DFT results

Pm-3m SrTiO3(110) on Fddd Sc2Se3(001) by r²SCAN+rVV10 => work of separation 1.32 J/m², shortest distance across 1.91 Å, interface dipole -0.0198 eV
Cu(001) on an anti-rutile-type Ti$_2$N(101) substrate by r²SCAN+rVV10 => work of separation 2.84 J/m², work of adhesion (at most twice the metal's surface energy) 2.84 J/m², contact angle 66 degrees, spacing 2.07 Å
I-42d CuAlS2(110) on F-43m GaSb(110) by r²SCAN+rVV10 => work of separation 0.501 J/m², shortest distance across 2.38 Å, interface dipole 0.535 eV
RuO$_2$(100) (P4$_2$/mnm) on top of Zr$_5$Si$_3$(10$\bar{1}$0) (P6$_3$/mcm) by r²SCAN+rVV10 => work of separation 6.41 J/m², shortest distance across 1.73 Å, contact potential 2.04 eV
Ba$_2$NF(0001) (R$\bar{3}$m) on top of NiCl$_2$(0001) (R$\bar{3}$m) by r²SCAN+rVV10 => work of separation 0.435 J/m², shortest distance across 2.86 Å, interface dipole -2.29 eV
Fe$_2$B(001) (I4/mcm) on top of MgSc$_2$S$_4$(100) (Fd$\bar{3}$m) by r²SCAN+rVV10 (remark: this method failed a lab check: work of separation) => work of separation 1.65 J/m²
Pb$_5$S$_2$I$_6$ bilayer by r²SCAN+rVV10 => work of separation 0.214 J/m², shear stiffness 20.0 GPa/nm, gap between the layers' outermost nuclei 0.323 Å
BaHCl(001) (P4/nmm) on top of CuGaTe$_2$(110) (I$\bar{4}$2d) by r²SCAN+rVV10 => work of separation 0.17 J/m², shortest distance across 3.47 Å, interface dipole 0.08 eV
Fm-3m AgBr(100) on C2/m In2Si2O7(110) by r²SCAN+rVV10 => work of separation 0.59 J/m², shortest distance across 2.44 Å, interface dipole -0.05 eV
AlInAs$_2$(100) (P$\bar{4}$m2) [zincblende (110)] on top of MgSc$_2$S$_4$(110) (Fd$\bar{3}$m) by r²SCAN+rVV10 => work of separation 0.892 J/m², shortest distance across 2.25 Å, interface dipole 0.322 eV
Cmce BaSiN2(010) on Pnnm FeP2(010) by r²SCAN+rVV10 => work of separation 0.80 J/m², shortest distance across 3.31 Å, interface dipole -3.91 eV
W(100) (Im$\bar{3}$m) on top of ZnO(10$\bar{1}$0) (P6$_3$mc) by r²SCAN+rVV10 (remark: this method failed a lab check: work of separation) => work of separation 2.83 J/m²
P63mc MoN(10-10) on Fm-3m ThN(100) by r²SCAN+rVV10 => work of separation 2.80 J/m², shortest distance across 2.39 Å, contact potential 2.02 eV
FeAs$_2$(010) (Pnnm) on top of Al$_2$O$_3$(01$\bar{1}$2) (R$\bar{3}$c) by r²SCAN+rVV10 => work of separation 0.447 J/m², shortest distance across 2.76 Å, interface dipole 0.0253 eV
WSe$_2$(0001) (P6$_3$/mmc) on top of Li$_2$PdO$_2$(011) (Immm) by r²SCAN+rVV10 => work of separation 0.43 J/m², shortest distance across 2.64 Å, interface dipole 0.43 eV
V$_8$N(100) (P4$_2$/mnm) on top of W(100) (Im$\bar{3}$m) by r²SCAN+rVV10 => work of separation 6.30 J/m², shortest distance across 2.49 Å
MgF$_2$(100) (P4$_2$/mnm) on top of BaSe(100) (Fm$\bar{3}$m) by r²SCAN+rVV10 => work of separation 0.625 J/m², shortest distance across 2.53 Å, interface dipole 1.55 eV
CoF$_2$(100) (P4$_2$/mnm) on top of AlTaO$_4$(010) (Pbcn) by r²SCAN+rVV10 => work of separation 1.68 J/m², shortest distance across 1.78 Å, interface dipole 0.466 eV
R-3m LaCuO2(01-12) on P-4m2 AlInAs2(001) [zincblende (100)] by r²SCAN+rVV10 => work of separation 0.87 J/m², shortest distance across 2.21 Å, interface dipole -1.29 eV
NbC(100) (Fm$\bar{3}$m) on top of ZrN(100) (Fm$\bar{3}$m) by r²SCAN+rVV10 => work of separation 3.75 J/m², shortest distance across 2.23 Å, contact potential 1.60 eV
TiO$_2$(101) (I4$_1$/amd) on top of La$_2$O$_3$(0001) (P$\bar{3}$m1) by r²SCAN+rVV10 => work of separation 1.71 J/m², shortest distance across 1.82 Å, interface dipole 1.66 eV
YNi$_2$(111) (Fd$\bar{3}$m) on top of NbB$_2$(10$\bar{1}$1) (P6/mmm) by r²SCAN+rVV10 => work of separation 3.26 J/m², shortest distance across 2.00 Å
LiZnP(110) (F$\bar{4}$3m) on top of AlInP$_2$(100) (P$\bar{4}$m2) [zincblende (110)] by r²SCAN+rVV10 => work of separation 1.83 J/m², shortest distance across 2.39 Å, interface dipole -0.949 eV
Pm-3m YZn(100) on Im-3m Mo(100) by r²SCAN+rVV10 => work of separation 3.97 J/m², shortest distance across 2.55 Å, contact potential 0.30 eV
V$_2$AlC(0001) (P6$_3$/mmc) on top of LaTaO$_4$(100) (P2$_1$/c), lattice match 2 by r²SCAN+rVV10 (remark: this method failed a lab check: work of separation) => work of separation 1.63 J/m²
YCu$_5$(10$\bar{1}$0) (P6/mmm) on top of Pt$_3$Si(110) (C2/m) by r²SCAN+rVV10 => work of separation 3.82 J/m², shortest distance across 2.47 Å, contact potential -2.05 eV
Nb$_2$AlC(0001) (P6$_3$/mmc) on top of AlAs(110) (F$\bar{4}$3m) by r²SCAN+rVV10 (remark: this method failed a lab check: work of separation) => work of separation 2.92 J/m²
Ba$_2$PbO$_4$(001) (I4/mmm) on top of BaMg$_2$P$_2$(10$\bar{1}$1) (P$\bar{3}$m1) by r²SCAN+rVV10 => work of separation 1.15 J/m², shortest distance across 1.98 Å, interface dipole -1.44 eV
LiBr(110) (Fm$\bar{3}$m) on top of CuGaS$_2$(101) (I$\bar{4}$2d), lattice match 2 by r²SCAN+rVV10 => work of separation 0.401 J/m², shortest distance across 2.41 Å, interface dipole -1.12 eV
I4/mcm CuAl2(110) on C2/m As2Te3(100) by r²SCAN+rVV10 (remark: this method failed a lab check: work of separation) => work of separation 0.68 J/m²
CsCl(110) (Pm$\bar{3}$m) on top of MgTe$_2$O$_5$(110) (Pbcn) by r²SCAN+rVV10 => work of separation 0.338 J/m², shortest distance across 2.58 Å, interface dipole -1.67 eV
TmTl(100) (Pm$\bar{3}$m) on top of LiF(100) (Fm$\bar{3}$m) by r²SCAN+rVV10 (remark: this method failed a lab check: work of separation) => work of separation 0.351 J/m²